Task: estimate the PBEsol result for ordered Cd$_{0.5}$Hg$_{0.5}$S (space group P3m1, #156).
Answer: volume of the unit cell 100.8 Å³ and number of atoms in the cell 4

Task: estimate the MACE-MPA-0 (machine-learned potential) result for CoFe$_{2}$Ni (space group I4/mmm, #139).
Answer: unit cell volume (8 atoms) 91.94 Å³ and volume per atom 11.49 Å³